{"compound": "Li2GaMoF8", "space_group": "Cmmm", "method": "DFT-HSE06", "highest Mo on-site moment magnitude within atom-centered spheres [μB]": 1.69}
{"compound": "triclinic Li2GaVO4", "space_group": "P-1, no. 2", "method": "DFT-HSE06", "highest V on-site moment magnitude within atom-centered spheres [μB]": 1.54}
{"compound": "orthorhombic KNiBr3", "space_group": "Pnma, no. 62", "method": "DFT-HSE06", "highest Ni on-site moment magnitude within atom-centered spheres [μB]": 1.65, "highest Br on-site moment magnitude within atom-centered spheres [μB]": 0.13}
{"compound": "MnInF3", "space_group": "Pm-3m", "method": "DFT-HSE06", "highest Mn on-site moment magnitude within atom-centered spheres [μB]": 4.27}
{"compound": "CaZnMn3Si5O15", "space_group": "P-1", "method": "DFT-HSE06", "highest Mn on-site moment magnitude within atom-centered spheres [μB]": 4.26}
{"compound": "monoclinic CsTl2MoCl8", "space_group": "P2/m, no. 10", "method": "DFT-HSE06", "highest Mo on-site moment magnitude within atom-centered spheres [μB]": 1.71, "highest Tl on-site moment magnitude within atom-centered spheres [μB]": 0.18}
{"compound": "orthorhombic Ba4CoTa10O30", "space_group": "Imm2, no. 44", "method": "DFT-HSE06", "highest Co on-site moment magnitude within atom-centered spheres [μB]": 2.65}
{"compound": "CoGaCrO4", "space_group": "P4122", "method": "DFT-HSE06", "highest Co on-site moment magnitude within atom-centered spheres [μB]": 2.52, "highest Cr on-site moment magnitude within atom-centered spheres [μB]": 2.48}
{"compound": "monoclinic Li4VI6F", "space_group": "Cm, no. 8", "method": "DFT-HSE06", "highest V on-site moment magnitude within atom-centered spheres [μB]": 1.97}
{"compound": "K3SbCl7", "space_group": "Cm", "method": "DFT-HSE06", "highest Sb on-site moment magnitude within atom-centered spheres [μB]": 0.18, "highest Cl on-site moment magnitude within atom-centered spheres [μB]": 0.11}
{"compound": "rhombohedral Ba2La2CoW2O12", "space_group": "R-3m, no. 166", "method": "DFT-HSE06", "highest Co on-site moment magnitude within atom-centered spheres [μB]": 2.61}
{"compound": "tetragonal SrLa2Mn2O7", "space_group": "I4mm, no. 107", "method": "DFT-HSE06", "highest Mn on-site moment magnitude within atom-centered spheres [μB]": 3.52}
{"compound": "triclinic CsY10C4I18", "space_group": "P-1, no. 2", "method": "DFT-HSE06", "highest Y on-site moment magnitude within atom-centered spheres [μB]": 0.11}
{"compound": "rhombohedral Rb2Na(CO3)2", "space_group": "R-3m, no. 166", "method": "DFT-HSE06", "highest O on-site moment magnitude within atom-centered spheres [μB]": 0.11}
{"compound": "trigonal K3FeOs2O9", "space_group": "P-3m1, no. 164", "method": "DFT-HSE06", "highest Fe on-site moment magnitude within atom-centered spheres [μB]": 4.00, "highest Os on-site moment magnitude within atom-centered spheres [μB]": 0.67}
{"compound": "monoclinic PdAsO4", "space_group": "Cm, no. 8", "method": "DFT-HSE06", "highest Pd on-site moment magnitude within atom-centered spheres [μB]": 0.55}
{"compound": "tetragonal Sr2AcCoO5", "space_group": "I4/mcm, no. 140", "method": "DFT-HSE06", "highest Co on-site moment magnitude within atom-centered spheres [μB]": 2.82, "highest O on-site moment magnitude within atom-centered spheres [μB]": 0.20}
{"compound": "trigonal InCrVF6", "space_group": "P312, no. 149", "method": "DFT-HSE06", "highest Cr on-site moment magnitude within atom-centered spheres [μB]": 2.46, "highest V on-site moment magnitude within atom-centered spheres [μB]": 2.29}
{"compound": "trigonal Tl2MoF6", "space_group": "P-3m1, no. 164", "method": "DFT-HSE06", "highest Mo on-site moment magnitude within atom-centered spheres [μB]": 1.11}
{"compound": "trigonal BiCrOsO6", "space_group": "P-31c, no. 163", "method": "DFT-HSE06", "highest Cr on-site moment magnitude within atom-centered spheres [μB]": 2.38, "highest Os on-site moment magnitude within atom-centered spheres [μB]": 0.94, "highest O on-site moment magnitude within atom-centered spheres [μB]": 0.11}
{"compound": "monoclinic SrCrP2O7", "space_group": "P2_1/c, no. 14", "method": "DFT-HSE06", "highest Cr on-site moment magnitude within atom-centered spheres [μB]": 3.10}
{"compound": "tetragonal RuTaO4", "space_group": "I4_1md, no. 109", "method": "DFT-HSE06", "highest Ru on-site moment magnitude within atom-centered spheres [μB]": 0.62}
{"compound": "rhombohedral Sc6NbO12", "space_group": "R-3, no. 148", "method": "DFT-HSE06", "highest O on-site moment magnitude within atom-centered spheres [μB]": 0.11}
{"compound": "NaMnBr3", "space_group": "R-3", "method": "DFT-HSE06", "highest Mn on-site moment magnitude within atom-centered spheres [μB]": 4.56}